First-principles data

Compound; Space group; Theory; Result
Zr10Sn7; P-31m, #162; r2SCAN; "conventional cell volume (17 atoms) 385.9 Å³; volume per atom 22.70 Å³"
MgTl2Se4; R-3m, #166; LDA; conventional cell volume (hexagonal axes, 21 atoms) 566.5 Å³